Calculated properties

LaS(100)/NdS(100) was studied in r²SCAN+rVV10, where its work of separation (WoS) equals 1.63 J/m2, its shortest distance across the interface equals 2.90 Å and its contact potential difference Φ(LaS) − Φ(NdS) equals -0.357 eV.
PrRuO3 (Pnma) was studied in r2SCAN (remark: 4f levels left out), where its formation energy relative to the convex hull equals 49 meV atom⁻¹, its mass density equals 7.75 g cm⁻³ and its net moment of the non-4f electrons equals 0.00 μB per formula unit.
Within PET-OMat-S (machine-learned potential), Au₄V (C2/m) (-1.6% biaxial strain in the (001) plane) is found to have an atomic volume of 17.0 Å^3/atom.
The (211) facet of tetragonal Nb₅Ge₃ was studied in r2SCAN, where its γ_surf equals 2.09 J/m2.
C_O in NiAs-type BaO (P6₃/mmc) was studied in DD-RSH-CAM, where its E(+4/+3) - E_VBM equals 0.10 eV, its E_CBM - E(+4/+3) equals 4.84 eV, its E(+1/0) - E_VBM equals 2.91 eV, its E_CBM - E(+1/0) equals 2.03 eV, its E(0/-1) - E_VBM equals 3.73 eV and its E_CBM - E(0/-1) equals 1.21 eV.
AuZn₂Te₃ (Cc) was studied in r²SCAN+rVV10, where its Te 5p electron count per atom (filled states) equals 4.8 and its EF-referenced center of mass of the occupied Te 5p partial DOS equals -2.70 eV.
YBa₃B₉O₁₈ (P6₃/m) was studied in r2SCAN, where its formation energy per atom equals -2.94 eV atom⁻¹.
Within r²SCAN+rVV10 shifted to the HSE06 gap, C12H11Br4NO2 (P21) is found to have a refractive index at 589 nm at 30° to the c axis of 1.73, a RI at 589 nm (along b) of 1.75 and a refractive index at 589 nm for light polarized at 13° to a of 1.78.
Within GFN1-xTB (tight binding), B₂NP (P-4m2) (+1.6% biaxial strain in the (001) plane) is found to have a calculated electronic band gap of 2.93 eV.
Within r2SCAN, K3CuSn4 (Pmmn) is found to have an EFG tensor eigenvalue Vzz for Cu of -6.78 ×10²¹ V/m², a η of the EFG at Cu of 0.21, a magnitude of CQ(Cu) of 36.0 MHz and a highest NQR transition frequency for Cu of 18.2 MHz.
Within HSE06, Eu_Ta in a-Ta–O (28.6 at.% Ta and 71.4 at.% O) (remark: this method failed its lab check; a learned potential made the glass) is found to have a std. dev. of the 0/-1 charge transition level (above VBM, over sites) of 0.39 eV, a std. dev. of the -1/-2 charge transition level (above VBM, over sites) of 0.50 eV, a std. dev. of the -2/-3 charge transition level (above VBM, over sites) of 0.26 eV and a std. dev. of the 0/-2 charge transition level (above VBM, over sites) of 0.37 eV.
Within HSE06, TcAg₂CsBr₈ (P-1) is found to have a calculated electronic band gap of 0.00 eV.
Within r²SCAN with HSE06 band edges, Zn_Mg in α-PbO2-type MgF₂ (remark: further charges may be stable) is found to have a ZPL (e⁻ capture at q = +1) of 7.35 eV, a dFC (electron capture, initial charge state +1) of 1.88 eV, an avg. phonon energy (e⁻ capture at q = +1) of 66 meV, a lower limit on the Huang–Rhys factor for electron capture by a center of charge +1 of 28.3, a classical barrier height Eb for radiationless electron capture at defect charge +1 of 3.98 eV and a peak photon energy emitted if electron capture by the +1 charge state is radiative of 5.47 eV.
GaZn₂Y₃ (P4/mmm) was studied in r2SCAN, where its nearest-neighbour Y–Zn distance equals 3.07 Å and its nearest-neighbour Y–Ga distance equals 3.10 Å.
PbPd₂Mn (Fm-3m) (+1.2% biaxial strain in the (001) plane) was studied in HSE06, where its lowest zone-center optical phonon frequency (negative if imaginary) equals 84.82 1/cm.
monoclinic WO3 (P21/c) (on the r2SCAN structure) was studied in CAM-B3LYP, where its calculated electronic band gap equals 5.93 eV. Experiment gives it a band gap of 2.7 eV.
GaCuSeS (Cc) was studied in r²SCAN+rVV10, where its calculated smallest direct gap equals 0.94 eV. In experiments on GaCuSeS (I-42d), the optical gap is 1.92 eV (absorption).
Within PBEsol, Al₂Co₂RhRuTi₂ (P-4m2) is found to have an atomic volume of 12.9 Å^3/atom.
Pd3Cu2Zn (P4/mmm) was studied in r2SCAN, where its plasma frequency ωp equals 5.92 eV, its RMS Fermi velocity equals 9.37 ×10⁵ m/s, its ρ0 × λ equals 13.3 ×10⁻¹⁶ Ω m², its ħω_p,min equals 5.83 eV, its maximum Drude plasma frequency equals 5.96 eV and its ρλ product along the best axis equals 13.0 ×10⁻¹⁶ Ω m².
Within r²SCAN+rVV10, TiAgF₆ (C2/m) is found to have a mean-field transition temperature TMF of 27 K, a Curie–Weiss temperature of -24 K, a width of the magnon spectrum of 15 meV, a maximum spin wave speed c_max of 11 km/s and a lowest magnon propagation speed of 0.98 km/s.
IrTaSi (F-43m) was studied in PBEsol, where its hole effective mass (harmonic mean over directions) equals 0.685 m_e, its isotropic shear modulus μ (Hill approximation) equals 89.49 GPa, its E_VRH equals 237.4 GPa, its elastic tensor component C11 equals 315.3 GPa and its elastic tensor component C12 equals 184.7 GPa.
In₄RhMg₃ (I4/mmm) was studied in r2SCAN, where its bare intraband plasma frequency ħω_p equals 6.14 eV, its smallest eigenvalue of the unscreened plasma frequency tensor equals 4.41 eV, its lowest plasmon energy equals 12.19 eV, its negative of the ratio of the real to the imaginary part of the permittivity at 633 nm equals 0.49, its solar absorptance of an opaque sample equals 28 % and its visible light transmittance of a 10 nm film equals 18 %.
Al on Ge's site next to Hf on Ge's site in α-quartz GeO2 (P3121) was studied in PBE0, where its E(0/-1) - E_VBM equals 2.09 eV.
Within r2SCAN, In₂ZnS₄ (I-42m) is found to have a CBM effective mass of 0.22 m_e.
Within r2SCAN, Co₃CdS₄ (P-43m) is found to have a mass density of 4.38 g cm⁻³, a signed distance to the hull of all other phases (positive above) of 48 meV atom⁻¹ and a cohesive energy Ec of 3.92 eV atom⁻¹.
L12 Co₃Ta (Pm-3m) was studied in the RPA on formation and cohesion (on r²SCAN's orbitals), where its formation energy in the random phase approximation equals -0.16 eV atom⁻¹ and its E_coh (RPA) equals 5.35 eV atom⁻¹.
Within r²SCAN+rVV10, AgTeSe₂ (P4/mmm) is found to have an atomic volume of 23.4 Å^3/atom.
Within r2SCAN, MnCoAl2 (P4/mmm) is found to have an rms vibrational amplitude of manganese along a single axis at T = 298 K of 0.066 Å, an rms vibrational amplitude of cobalt along a single axis at T = 298 K of 0.064 Å and an rms vibrational amplitude of aluminum along a single axis at T = 298 K of 0.067 Å.
Cu₄BiO₄ (P1) was studied in r²SCAN+rVV10, where its mass density equals 7.74 g cm⁻³, its signed distance to the hull of all other phases (positive above) equals 70 meV atom⁻¹, its cohesive energy Ec equals 4.15 eV atom⁻¹ and its DOS at EF equals 0.09 per eV per atom.
Within r2SCAN, Zr₁₈H (R-3m) is found to have a formation energy per atom of -0.01 eV atom⁻¹.
SnAlPd₄Mn₂ (R-3m) was studied in r2SCAN, where its DOS(EF) (with SOC) equals 0.34 per eV per atom.
P-3m1 MgI2(0001) on I41/amd YVO4(100) was studied in r²SCAN+rVV10 with HSE06 band edges, where its valence band offset Ev(MgI₂) − Ev(YVO₄) equals 1.95 eV and its conduction band offset Ec(MgI₂) − Ec(YVO₄) equals 1.63 eV.